formula; space group; theory; result
AsLiSSe; Pm; DFT-PBEsol; unit-cell volume (4 atoms) 78.89 Å³
CSn2; I-4m2; PET-MAD-S 1.6 (machine-learned potential); "unit-cell volume 259.3 Å³; number of atoms in the cell 12"
Ba2GdInSe5; Cmc2_1; vdW-DF2; unit-cell volume (36 atoms) 1198 Å³
CuZnS2; C2/m; PET-OMAD-S (machine-learned potential); "unit-cell volume (8 atoms) 128.8 Å³; volume per atom 16.11 Å³"